## PtBi6Te2 (P-3m1, No. 164)
r²SCAN+D4 results
unit cell volume: 287.3 Å³
number of formula units Z: 1
volume per atom: 31.92 Å³

## LiBeTiF7 (R3)
r²SCAN+U results
conventional cell volume (hexagonal axes): 455.4 Å³
number of atoms in the cell: 30
volume per atom: 15.18 Å³